Simulation summary

r²SCAN run on orthorhombic BaTiO3, substitutional Cd on the Ti site (CdTi), 12.5% Cd (remark: doubtful: the moment doesn't fit the electron count, so bands are partly filled on this k-mesh) finished: total spin moment ms of the cell = 1.554 μB, largest single-site spin moment (m_max) = 0.118 μB
r²SCAN run on SrPd4SnP2 (No. 123) finished: zz component of the P electric-field-gradient tensor in its principal axis system = 5.87 ×10²¹ V/m², EFG asymmetry (P) = 0.00